{"formula": "Zr2Mo3Ir", "sg": "R-3m", "case": "+3% shear strain between [11-20] and [1-100]", "xc": "optB88-vdW", "density of states within about 0.2 eV of the Fermi energy [states/eV per atom]": 0.801, "strain energy per atom [meV atom⁻¹]": 3.077, "σ_shear [GPa]": 1.780}
{"formula": "Ti₄N₃", "sg": "R-3m, no. 166", "xc": "OFR2", "density of states within about 0.2 eV of the Fermi energy [states/eV per atom]": 0.540}
{"formula": "MgSc₂Ru", "sg": "P4/mmm, no. 123", "case": "on the lattice of MgSc2Zr", "xc": "SCAN", "density of states within about 0.2 eV of the Fermi energy [states/eV per atom]": 0.481, "Fermi-surface average of vF [10⁵ m/s]": 4.921}
{"formula": "AgAuS₂", "sg": "C2/m, no. 12", "case": "-1% uniaxial strain along [100]", "xc": "LDA (VWN)", "density of states within about 0.2 eV of the Fermi energy [states/eV per atom]": 0.135}